Calculated properties

formula & symmetry & system & theory & remark & result & expt. \\
\hline
HfNbMn$_4$ & P-3m1 & - & DFT (r2SCAN) & - & energy above hull 4 meV/atom; cohesive energy 4.40 eV/atom; states at Fermi level 0.67 per eV per atom; unenhanced Sommerfeld coefficient 9.54 mJ/(mol K²); density 8.91 g/cm³; formation energy with spin-orbit coupling -0.122 eV/atom & - \\
HfSnSb & P4/nmm & - & DFT (r2SCAN) & - & energy above hull 33 meV/atom; cohesive energy 4.44 eV/atom; states at Fermi level 0.39 per eV per atom; unenhanced Sommerfeld coefficient 2.79 mJ/(mol K²); density 9.84 g/cm³; formation energy with spin-orbit coupling -0.385 eV/atom & - \\
NaAlW$_2$O$_8$ & C2/c & - & DFT (r2SCAN) & - & isochoric heat capacity (50 K) 46 J/(mol K); isochoric heat capacity (100 K) 103 J/(mol K); isochoric heat capacity (200 K) 178 J/(mol K); isochoric heat capacity (298 K) 217 J/(mol K); isochoric heat capacity (600 K) 269 J/(mol K); isochoric heat capacity (1000 K) 287 J/(mol K) & - \\
epsilon-HfH$_2$ & I4/mmm & - & DFT (r2SCAN) & - & energy above hull 0.0 meV/atom; cohesive energy 4.21 eV/atom; states at Fermi level 0.16 per eV per atom; unenhanced Sommerfeld coefficient 1.11 mJ/(mol K²); density 11.59 g/cm³; formation energy with spin-orbit coupling -0.537 eV/atom & density = 11.4 g/cm³, formation enthalpy = -133 kJ/mol (298 K) \\
Zr$_3$Ga & Pm-3n & - & DFT (r2SCAN) & - & lowest optical phonon at the zone centre (negative if imaginary) 122.2 cm⁻¹; mean linear thermal expansion coefficient at 300 K 9.216 10⁻⁶/K; mean Grüneisen parameter at 300 K 1.472; heat capacity at constant pressure at 300 K 99.84 J/(mol K); entropy at 298.15 K 148.96 J/(mol K) & - \\
HfAu2 & I4/mmm & - & PET-OMAD-S (machine-learned potential) & - & entropy at 298.15 K 134.07 J/(mol K) & - \\
La$_2$Ni$_2$Zn$_{15}$ & R-3m & - & DFT (r2SCAN) & - & energy above hull 49 meV/atom; cohesive energy 2.34 eV/atom; states at Fermi level 0.42 per eV per atom; unenhanced Sommerfeld coefficient 18.6 mJ/(mol K²); density 7.60 g/cm³ & - \\
ScPtBi & F-43m & - & DFT (r2SCAN) & - & energy above hull 0.0 meV/atom; cohesive energy 5.05 eV/atom; states at Fermi level 0.008 per eV per atom; unenhanced Sommerfeld coefficient 0.054 mJ/(mol K²); density 10.92 g/cm³; formation energy with spin-orbit coupling -0.994 eV/atom & - \\
Ca–Al metallic glass (80 at.% Ca and 20 at.% Al) & - & - & DFT (r2SCAN) & a learned potential made the glass & vibrational entropy at 300 K 4.80 k_B per atom; zero-point energy 24.4 meV/atom & - \\
LaCoIrGe$_2$ & I-4m2 & (100)-oriented surface, 4.1 Å film & PBEsol+DMFT & - & electronic heat capacity coefficient γ 15.195 mJ/(mol K²) & - \\
Ti$_3$Zn$_2$Ga & P4/mmm & - & PBEsol+DMFT & - & electronic heat capacity coefficient γ 20.442 mJ/(mol K²) & - \\
Ca$_2$Rh$_3$IrP$_4$ & P-4m2 & - & DFT (r2SCAN) & - & energy above hull 88 meV/atom; cohesive energy 5.11 eV/atom; states at Fermi level 0.33 per eV per atom; unenhanced Sommerfeld coefficient 7.9 mJ/(mol K²); density 7.31 g/cm³; formation energy with spin-orbit coupling -0.989 eV/atom & - \\
NbWCr$_2$ & Fm-3m & - & DFT (r2SCAN) & - & lowest optical phonon at the zone centre (negative if imaginary) 202.8 cm⁻¹; mean linear thermal expansion coefficient at 300 K 5.540 10⁻⁶/K; mean Grüneisen parameter at 300 K 1.595; heat capacity at constant pressure at 300 K 92.84 J/(mol K); entropy at 298.15 K 106.16 J/(mol K) & - \\
Fe2Rh5Pt5 & C2/m & - & DFT (r2SCAN) & - & energy above hull 27 meV/atom; cohesive energy 5.57 eV/atom; states at Fermi level 0.88 per eV per atom; unenhanced Sommerfeld coefficient 25.0 mJ/(mol K²); density 15.58 g/cm³; formation energy with spin-orbit coupling -0.159 eV/atom & - \\
Sc$_{39}$N$_{34}$ & P-3m1 & - & DFT (r2SCAN) & - & energy above hull 17 meV/atom; cohesive energy 6.41 eV/atom; states at Fermi level 0.16 per eV per atom; unenhanced Sommerfeld coefficient 27.0 mJ/(mol K²); density 4.12 g/cm³ & - \\
CaLaMnMoO6 & Pc & - & r2SCAN+U & - & vibrational entropy (50 K) 15 J/(mol K); vibrational entropy (100 K) 57 J/(mol K); vibrational entropy (200 K) 147 J/(mol K); vibrational entropy (298 K) 221 J/(mol K); vibrational entropy (600 K) 376 J/(mol K); vibrational entropy (1000 K) 499 J/(mol K) & - \\
Sr3Rh2Sn4 & C2/m & - & DFT (r2SCAN) & - & energy above hull 39 meV/atom; cohesive energy 3.95 eV/atom; states at Fermi level 0.56 per eV per atom; unenhanced Sommerfeld coefficient 11.88 mJ/(mol K²); density 6.37 g/cm³; formation energy with spin-orbit coupling -0.692 eV/atom & - \\
ordered CrSb$_{0.25}$P$_{1.75}$ & P1 & - & PBEsol+DMFT & - & electronic heat capacity coefficient γ 3.930 mJ/(mol K²) & - \\
Si3GeO8 & C2 & - & DFT-PBEsol & - & mean linear thermal expansion coefficient at 300 K 22.72 10⁻⁶/K; mean Grüneisen parameter at 300 K 0.546; heat capacity at constant pressure at 300 K 191.5 J/(mol K); entropy at 298.15 K 201.4 J/(mol K) & - \\
MgPd$_3$Ga & Cmcm & - & DFT (r2SCAN) & - & energy above hull 54 meV/atom; cohesive energy 4.01 eV/atom; states at Fermi level 0.37 per eV per atom; unenhanced Sommerfeld coefficient 4.30 mJ/(mol K²); density 9.26 g/cm³ & - \\
TiAu$_3$Zn$_5$ & P6$_3$/mcm & - & DFT (r2SCAN) & - & energy above hull 20 meV/atom; cohesive energy 2.73 eV/atom; states at Fermi level 0.28 per eV per atom; unenhanced Sommerfeld coefficient 5.85 mJ/(mol K²); density 11.45 g/cm³; formation energy with spin-orbit coupling -0.263 eV/atom & - \\
Sc$_4$CP$_2$ & Pbam & - & DFT (r2SCAN) & - & energy above hull 13 meV/atom; cohesive energy 5.58 eV/atom; states at Fermi level 0.58 per eV per atom; unenhanced Sommerfeld coefficient 9.52 mJ/(mol K²); density 3.36 g/cm³ & - \\
UBiSb & P4/nmm & - & r2SCAN+rVV10 & - & energy above hull 22 meV/atom; cohesive energy 4.20 eV/atom; states at Fermi level 0.51 per eV per atom; unenhanced Sommerfeld coefficient 3.57 mJ/(mol K²); density 10.78 g/cm³; formation energy with spin-orbit coupling -0.414 eV/atom & - \\
ordered Mg$_{0.5}$Cd$_{0.5}$S & Pna2$_1$ & - & DFT (r2SCAN) & - & isochoric heat capacity (50 K) 12.8 J/(mol K); isochoric heat capacity (100 K) 25.8 J/(mol K); isochoric heat capacity (200 K) 40.2 J/(mol K); isochoric heat capacity (298 K) 45.0 J/(mol K); isochoric heat capacity (600 K) 48.6 J/(mol K); isochoric heat capacity (1000 K) 49.4 J/(mol K) & - \\
Bi$_2$CoO$_6$ & Pnnm & - & r2SCAN+U & - & energy above hull 79 meV/atom; states at Fermi level 0.27 per eV per atom; unenhanced Sommerfeld coefficient 5.67 mJ/(mol K²); density 7.88 g/cm³; formation energy with spin-orbit coupling -0.953 eV/atom & - \\
SrCaSe2 & R-3m & - & r2SCAN+rVV10 & - & vibrational entropy (50 K) 15.6 J/(mol K); vibrational entropy (100 K) 53.6 J/(mol K); vibrational entropy (200 K) 111.6 J/(mol K); vibrational entropy (298 K) 149.2 J/(mol K); vibrational entropy (600 K) 217.2 J/(mol K); vibrational entropy (1000 K) 268.0 J/(mol K) & - \\
ZrMo$_2$Mn$_9$ & Cm & - & DFT (r2SCAN) & - & energy above hull 157 meV/atom; cohesive energy 3.72 eV/atom; states at Fermi level 0.64 per eV per atom; unenhanced Sommerfeld coefficient 18.2 mJ/(mol K²); density 7.59 g/cm³ & - \\
HfZr$_2$MoN$_4$ & Pmmm & - & PBEsol+DMFT & - & electronic heat capacity coefficient γ 7.896 mJ/(mol K²) & - \\
Pd$_2$Ga & - & - & DFT (r2SCAN) & - & volume change on forming from the elements -10.7 %; heat of formation -189.3 kJ/mol; energy above competing phases -10.2 kJ/mol; Young's modulus 135 GPa; bulk modulus 165 GPa; shear modulus 49 GPa & - \\
vacancy-ordered double perovskite Cs2TeCl6 & Fm-3m & - & r2SCAN+rVV10 & - & isochoric heat capacity (50 K) 111.6 J/(mol K); isochoric heat capacity (100 K) 171.0 J/(mol K); isochoric heat capacity (200 K) 207.0 J/(mol K); isochoric heat capacity (298 K) 216.0 J/(mol K); isochoric heat capacity (600 K) 222.3 J/(mol K); isochoric heat capacity (1000 K) 224.1 J/(mol K) & - \\
Cs2P2S6 & Immm & - & r2SCAN+rVV10 & - & isochoric heat capacity (50 K) 87 J/(mol K); isochoric heat capacity (100 K) 140 J/(mol K); isochoric heat capacity (200 K) 192 J/(mol K); isochoric heat capacity (298 K) 216 J/(mol K); isochoric heat capacity (600 K) 239 J/(mol K); isochoric heat capacity (1000 K) 246 J/(mol K) & - \\
ScMn$_2$C$_2$ & Fddd & - & DFT (r2SCAN) & - & energy above hull 84 meV/atom; cohesive energy 5.39 eV/atom; states at Fermi level 0.51 per eV per atom; unenhanced Sommerfeld coefficient 6.00 mJ/(mol K²); density 5.52 g/cm³ & - \\